First-principles data

## barium tetrathiophosphate (space group P-3m1)
SG4 results
energy at which optical absorption first reaches 10 per micrometre: 3.286 eV
power reflection coefficient at 589 nm: 20.19 %
real refractive index (589 nm): 2.632
k at 589 nm: 0.000
real refractive index (193 nm): 2.155
k at 193 nm: 1.515

## orthorhombic Cu2BaSe2, -1.5% biaxial strain in the (001) plane
PBEsol results
energy at which optical absorption first reaches 10 per micrometre: 1.718 eV
power reflection coefficient at 589 nm: 36.14 %
real refractive index (589 nm): 3.800
k at 589 nm: 0.871
real refractive index (193 nm): 2.233
k at 193 nm: 2.107